Calculated properties

When Ca2Hf7O16 (R-3) is calculated with r2SCAN+rVV10, the total magnetic moment is 0.00 μB per formula unit. When Na2UHf2Te6 (C2/m, #12) is calculated with r2SCAN+rVV10, the net magnetic moment is 3.56 μB/formula unit.